compound  space group  theory  net spin moment [Bohr magnetons per atom]
N₃Ti₄  #221  r2SCAN  0.17
ZnAlSbTe  Pmn21  r2SCAN+rVV10  0.00
Ba₃CoFe₂O₉  #166  r2SCAN  0.47
AuBa  #63  r2SCAN  0.00
AgI₆Rb₂Sb  #148  r2SCAN+rVV10  0.00
MgN₂Zr  #141  r2SCAN  0.00
AgBi2Se3Cl  P21/m  r2SCAN+rVV10  0.00
BaBiCs  #62  r2SCAN+rVV10  0.00
KVO₃ (potassium vanadium trioxide)  #28  r2SCAN+rVV10  0.00
BaKP  #62  r2SCAN+rVV10  0.00
NiF₃ (nickel(III) fluoride)  #148  HSE06  0.25
zircon-type lutetium vanadate  -  r2SCAN  0.00
NbRuAs  P-62m  r2SCAN  0.15
BaH₄I₄Sr₃  #99  r2SCAN  0.00
Cl₅La₄Rh  #71  r2SCAN+rVV10  0.00
Al₂GeMgO₆  #2  r2SCAN  0.00